WAlB (space group Cmcm) was studied in r2SCAN, where its plasmonic quality factor −ε1/ε2 at 450 nm equals 0.00, its reflectivity R(λ = 450 nm) equals 45 % and its reflectance contrast between polarisations at 450 nm equals 10 points.